Compound & Symmetry & Method & Conventional cell volume [Å³] & Number of atoms in the cell \\
\hline
NbKrBr$_{5}$ & P$\bar{1}$ & r2SCAN+rVV10 & 452.9 & 14 \\